First-principles data

Ga<sub>4</sub>Pd<sub>3</sub>Y in P4/mmm; r2SCAN meta-GGA; L*: 83; a* coordinate in CIELAB color space: 3; b*: 12; C*<sub>ab</sub>: 12